Computed values

Pnma MgB4(101) on I-42d AgInTe2(001) was studied in r²SCAN+rVV10, where its interface separation energy equals 1.51 J m-2, its shortest distance across the interface equals 2.26 Å and its interface dipole equals -2.40 eV.
Within r²SCAN+rVV10, the Fe(100) (Im3̄m)/TaN(100) (Fm3̄m) interface is found to have an interface separation energy of 2.68 J m-2, a shortest distance across the interface of 1.98 Å and a work function of the film minus that of the substrate of 0.887 eV.
the TaN(101̄0) (P6̄m2)/ZnRh₂O₄(100) (Fd3̄m) interface was studied in r²SCAN+rVV10 (remark: this method failed a lab check: work of separation), where its interface separation energy equals 2.36 J m-2.
the TaTe₂(201̄) (C2/m)/Sr₄As₂O(001) (I4/mmm) interface was studied in r²SCAN+rVV10 (remark: this method failed a lab check: work of separation), where its interface separation energy equals 0.600 J m-2.
Within r²SCAN+rVV10, the SrS(100) (Fm3̄m)/MgTe₂O₅(010) (Pbcn) interface is found to have an interface separation energy of 0.663 J m-2, a shortest distance across the interface of 2.44 Å and an interface dipole of -0.870 eV.
the MgIn₂S₄(100) (Fd3̄m)/PtS(101) (P4₂/mmc) interface was studied in r²SCAN+rVV10, where its interface separation energy equals 0.820 J m-2, its shortest distance across the interface equals 2.10 Å and its interface dipole equals 0.508 eV.
Within r²SCAN+rVV10, the SnO₂(100) (P4₂/mnm)/MoTe₂(0001) (P6₃/mmc) interface is found to have an interface separation energy of 0.38 J m-2, a shortest distance across the interface of 3.18 Å and an interface dipole of 0.95 eV.
the Cr₃C₂(001) (Pnma)/CdSe(101̄0) (P6₃mc) interface was studied in r²SCAN+rVV10 (remark: this method failed a lab check: work of separation), where its interface separation energy equals 1.62 J m-2.
Within r²SCAN+rVV10, the InVO₄(010) (Cmcm)/Ba₂ZnN₂(110) (I4/mmm) interface is found to have an interface separation energy of 1.09 J m-2, a shortest distance across the interface of 2.66 Å and an interface dipole of 4.29 eV.
P-3m1 SrMg2Bi2(0001) on Fm-3m PbTe(111), fit 3 was studied in r²SCAN+rVV10, where its interface separation energy equals 0.846 J m-2, its shortest distance across the interface equals 2.85 Å and its interface dipole equals -0.460 eV.
Within r²SCAN+rVV10, the InP(110) (F4̄3m)/IrAs₃(110) (Im3̄) interface is found to have an interface separation energy of 1.64 J m-2, a shortest distance across the interface of 2.33 Å and an interface dipole of 0.15 eV.
Within r²SCAN+rVV10, the IrO₂(100) (P4₂/mnm)/Hf(0001) (P6₃/mmc) interface is found to have an interface separation energy of 7.44 J m-2, a shortest distance across the interface of 1.98 Å and a work function of the film minus that of the substrate of 1.53 eV.
Within r²SCAN+rVV10, the ZrTe₂(0001) (P3̄m1)/PdCoO₂(011̄2) (R3̄m) interface is found to have an interface separation energy of 0.53 J m-2, a shortest distance across the interface of 2.72 Å and a work function of the film minus that of the substrate of -0.07 eV.
Within r²SCAN+rVV10, CoAl(110) deposited on ZrO₂(1̄11) (baddeleyite type) (remark: this method failed a lab check: a work of adhesion's change between two substrates) is found to have a work of interfacial separation per unit area of 1.20 J m-2, a min(W_sep, 2γ_metal) of 1.20 J m-2 and a Young's contact angle of 123 degrees.
Within r²SCAN+rVV10, the Li₃P(0001) (P6₃/mmc)/CdS(0001)A (P6₃mc) interface is found to have an interface separation energy of 1.26 J m-2, a shortest distance across the interface of 2.44 Å and an interface dipole of -1.34 eV.
the CoPt(001) (P4/mmm)/SrNbO₃(010) (Pnma) interface was studied in r²SCAN+rVV10, where its interface separation energy equals 2.70 J m-2, its shortest distance across the interface equals 2.07 Å and its work function of the film minus that of the substrate equals 2.79 eV.
Within r²SCAN+rVV10, R-3m Sr3P2O8(0001) on C2/c Ta2O5(100) is found to have an interface separation energy of 0.86 J m-2, a shortest distance across the interface of 2.09 Å and an interface dipole of -2.48 eV.
Within r²SCAN+rVV10, Pm-3m CuAu3(100) on P42/nmc HgI2(001) (remark: this method failed a lab check: work of separation) is found to have an interface separation energy of 0.776 J m-2.
Pm-3m CsCl(110) on F-43m InP(110) was studied in r²SCAN+rVV10, where its interface separation energy equals 0.369 J m-2, its shortest distance across the interface equals 3.08 Å and its interface dipole equals -1.99 eV.
Within r²SCAN+rVV10, the InP(110) (F4̄3m)/AlInAs₂(100) (P4̄m2) [zincblende (110)] interface is found to have an interface separation energy of 1.82 J m-2, a shortest distance across the interface of 2.37 Å and an interface dipole of -0.10 eV.
Re(0001) on Mo2B(101) (CuAl2 structure) was studied in r²SCAN+rVV10, where its work of interfacial separation per unit area equals 5.13 J m-2, its min(W_sep, 2γ_metal) equals 5.13 J m-2, its Young's contact angle equals 53 degrees and its interfacial spacing d equals 1.82 Å.
Within r²SCAN+rVV10, the Ti₃AlC(111) (Pm3̄m)/Cr₂O₃(0001) (R3̄c) interface (remark: this method failed a lab check: work of separation) is found to have an interface separation energy of 2.74 J m-2.
Co(0001) deposited on Zr-terminated orthorhombic perovskite-type SrZrO₃(010) was studied in r²SCAN+rVV10 (remark: this method failed a lab check: a work of adhesion's change between two substrates), where its work of interfacial separation per unit area equals 1.45 J m-2, its min(W_sep, 2γ_metal) equals 1.45 J m-2 and its Young's contact angle equals 116 degrees.
Within r²SCAN+rVV10, the Na(100) (Im3̄m)/PtSi(100) (Pnma) interface, lattice match 2 is found to have an interface separation energy of 1.66 J m-2, a shortest distance across the interface of 2.71 Å and a work function of the film minus that of the substrate of -2.50 eV.